Simulation summary

orthorhombic TmAu3 (Pmmn) by r2SCAN, with a core hole → average Au 4f7/2 binding energy (core-hole method) 84.42 eV, ΔEB of Au 4f7/2 (max − min over sites) 0.05 eV